{"compound": "monoclinic Ca2N2S", "space_group": "C2/c, monoclinic", "method": "HISS", "unit cell volume (Z = 4) [Å³]": 361.4}
{"compound": "orthorhombic BaO3S2", "space_group": "Pnma, orthorhombic", "method": "HSE06", "volume of the conventional unit cell (24 atoms) [Å³]": 414.5}
{"compound": "tetragonal MoTe8Zr", "space_group": "P422, tetragonal", "method": "PET-OMAD-S (machine-learned potential)", "cell volume V [Å³]": 289.7, "number of atoms in the cell": 10}
{"compound": "tetragonal Mg5OSe4", "space_group": "I-4m2, tetragonal", "method": "r2SCAN+D3(BJ)", "unit cell volume (20 atoms) [Å³]": 433.2}
{"compound": "orthorhombic GeIrPtSi", "space_group": "Pmn21, orthorhombic", "method": "LDA", "cell volume V [Å³]": 119.3, "number of atoms in the cell": 8}
{"compound": "La6Al7", "space_group": "R-3m", "method": "r2SCAN", "unit cell volume (hexagonal axes) [Å³]": 983.6, "number of atoms in the cell": 39}
{"compound": "LaNbO4", "space_group": "Cmc21", "method": "r2SCAN", "volume of the conventional unit cell (Z = 4) [Å³]": 328.3}
{"compound": "cubic Ge7Ru16V8Zn", "space_group": "Fm-3m, cubic", "method": "r2SCAN", "unit cell volume (Z = 4) [Å³]": 1708}
{"compound": "hexagonal LiPSr", "space_group": "P-6m2, hexagonal", "method": "r2SCAN+rVV10", "unit cell volume (Z = 1) [Å³]": 66.81}
{"compound": "perovskite CrLuO3", "method": "SevenNet-l3i5 (machine-learned potential)", "remark": "not the ground state", "unit cell volume [Å³]": 219.2, "number of atoms in the cell": 20}
{"compound": "orthorhombic perovskite AlO3Sc", "method": "PBE0", "unit-cell volume (20 atoms) [Å³]": 185.0}
{"compound": "epsilon-In2S3", "method": "r2SCAN+D4", "unit cell volume (hexagonal axes, 30 atoms) [Å³]": 662.5}